Computed values

crystal  symmetry  case  measured  functional  remark  result
ZnMnSnO4  P4122  -  -  HSE06 hybrid DFT  -  electronic permittivity 3.82; refractive index 1.96; birefringence 0.002; reflectance below the gap 0.105; electronic polarisability 9.82 Å³ per formula unit
TaNb2MoCo2  Fmm2  -  -  r2SCAN meta-GGA  -  permittivity at 633 nm (ε1) -3.0; permittivity at 633 nm (ε2) 36
CaTe3O8  C2/c  Cl on O's site, site 8f at 0.1 0.24 0.12, in the growth that favours it most  -  r²SCAN with HSE06 band edges  -  formation energy with Fermi level in mid gap 1.93 eV
Ba2UCu2As4  C2/m  -  -  r²SCAN+rVV10  -  volume 24.7 Å³ per atom
TiCu2  Cmcm  -  -  HSE06 hybrid DFT  doubtful: it includes the strain energy of another functional's geometry  formation energy -0.05 eV per atom
HfV2SnS8  Pm  atomically thin sheet, 1 monolayer  -  BEEF-vdW  -  work function 6.33 eV
Mg2C  Fm-3m  -  density 2.503 g/cm³ (cubic)  r2SCAN meta-GGA  -  density 2.53 g/cm³; energy above competing phases 161 meV/atom; cohesive energy 3.52 eV/atom
Pb3Lu2O6  R-3c  -  -  r2SCAN meta-GGA  -  shear modulus 23 GPa; Young's modulus 62 GPa